DFT results

1. SrTcP(001) slab (space group P4/nmm, tetragonal), sites: 2: RPA, on RPBE's structures E<sub>ads</sub>^RPA(CO) -1.08 eV